Calculated properties

We ran PBE+D3(BJ) on BiAlO3 (space group R3m) and found that its cell volume V (hexagonal axes, Z = 3) is 168.4 Å³ and its volume per atom is 11.23 Å³.

We ran Stillinger-Weber (force field) on Cd₂ZnS₃ (space group No. 156) and found that its conventional cell volume (Z = 2) is 275.8 Å³ and its volume per atom is 22.98 Å³.